{"formula": "Na2H2ClF3", "sg": "Pm, no. 6", "xc": "r²SCAN", "volume of the unit cell [Å³]": 112.4, "number of formula units Z": 1}
{"formula": "ZrVCN", "sg": "Pmma, no. 51", "xc": "HSE", "unit cell volume [Å³]": 84.59, "number of atoms in the cell": 8}
{"formula": "Ca3NbVO8", "sg": "Cm, no. 8", "xc": "GGA-PBEsol", "volume of the unit cell [Å³]": 357.2, "number of formula units Z": 2}
{"formula": "cubic BaTiO3", "sg": "Pm-3m", "xc": "GGA-PBE", "volume of the conventional unit cell (5 atoms) [Å³]": 65.50, "volume per atom [Å³]": 13.10}